compound  symmetry  method  result
RhNiAs  F-43m  DFT-r2SCAN  unit-cell volume (12 atoms) 172.9 Å³
Ga₂OsAs₆  P-1  DFT-r2SCAN  unit-cell volume (Z = 1) 181.9 Å³
SnZnNa₂Se₄  I-42m  MS-PBEl  unit-cell volume (16 atoms) 398.7 Å³; volume per atom 24.92 Å³
AuGaSr₂N  P4/mmm  DFT-r2SCAN  unit-cell volume 112.7 Å³; number of atoms in the cell 5; volume per atom 22.54 Å³
Hf2CuGe2  C2/m  DFT-r2SCAN  unit-cell volume (Z = 4) 333.0 Å³
TiHfSb  P4/nmm  DFT-r2SCAN  unit-cell volume 120.5 Å³; number of formula units Z 2
Sn₂GeSTe₂  Cm  DFT-PBEsol  unit-cell volume (12 atoms) 323.0 Å³
eitelite MgNa₂C₂O₆  -  TPSS  unit-cell volume (hexagonal axes, 33 atoms) 354.8 Å³
Ru₃ZrSi₂  P6/mmm  DFT-PBEsol  unit-cell volume 90.30 Å³; number of atoms in the cell 6
Ir₃Cr  Pm-3m  DFT-PBEsol  unit-cell volume 53.86 Å³; number of formula units Z 1
RuSc₆Te₂  P-62m  OFR2  unit-cell volume (9 atoms) 194.7 Å³
CdAgLaAs₂  P3m1  optB88-vdW  unit-cell volume (Z = 1) 125.8 Å³